First-principles data

Crystal	Symmetry	Theory	Cell volume V (Z = 4) [Å³]
YPtSb	F-43m	r2SCAN+rVV10	282.2